Simulation summary

We ran PET-OMAD-S (machine-learned potential) on Ti₂HfCN₂ (space group #139) and found that its lowest optical phonon at the zone centre (negative if imaginary) is 172.3 cm⁻¹, its mean linear thermal expansion coefficient at 300 K is 6.930 10⁻⁶/K, its mean Grüneisen parameter at 300 K is 1.772, its heat capacity at constant pressure at 300 K is 113.64 J/(mol K) and its entropy at 298.15 K is 105.66 J/(mol K).
We ran PET-OMAD-S (machine-learned potential) on calcium disilicide (CaSi2) (space group #141) and found that its lowest optical phonon at the zone centre (negative if imaginary) is 103.8 cm⁻¹, its mean linear thermal expansion coefficient at 300 K is 17.69 10⁻⁶/K, its mean Grüneisen parameter at 300 K is 1.751, its heat capacity at constant pressure at 300 K is 68.25 J/(mol K) and its entropy at 298.15 K is 80.97 J/(mol K).